Calculated properties

According to r2SCAN+rVV10, SrLaPS (R3m, no. 160) has an EFG V_zz (Sr) of -0.62 ×10²¹ V/m², a quadrupole asymmetry parameter for strontium of 0.00, a magnitude of C_Q(Sr) of 4.56 MHz, a Sr NQR frequency ν_NQR (highest line) of 0.760 MHz, an EFG V_zz (La) of 3.16 ×10²¹ V/m² and a quadrupole asymmetry parameter for lanthanum of 0.00.

According to r2SCAN + SOC, electrons in Pt2TeSe3 (C2/m) (remark: The undoped crystal's own electrons and holes change the coefficient by 10 μV/K or more up to 10¹⁹ per cm³ at 300 K, up to 10²⁰ at 600 K and up to 10²⁰ at 900 K, and the second set's often at heavier doping and lower temperature too. Those values hang on the gap, and on giving electrons and holes the same relaxation time. r2SCAN usually makes a gap too narrow. HSE06 gives these bands a gap of 0.30 eV) has a thermopower S with 1e+18 carriers/cm³ at 300 K of -75 μV K⁻¹, a thermopower S with 1e+19 carriers/cm³ at 300 K of -152 μV K⁻¹, a thermopower S with 1e+20 carriers/cm³ at 300 K of -135 μV K⁻¹ and a thermopower S with 1e+21 carriers/cm³ at 300 K of -51 μV K⁻¹.

According to r2SCAN, Rb3Co(CN)6 (P21/c) has an electron effective mass along an axis tilted 3 degrees from [101] of 28 mₑ and an electron effective mass along b of 48 mₑ.

According to r2SCAN, Zr2IrPt5 (Pbam, no. 55) has an absorption cross section per particle volume (C_abs/V) for a small sphere immersed in water, 400 to 700 nm of 7.0 μm²/μm³ and an absorption cross section per particle volume (C_abs/V) for a small sphere immersed in water, 700 to 1350 nm of 2.7 μm²/μm³.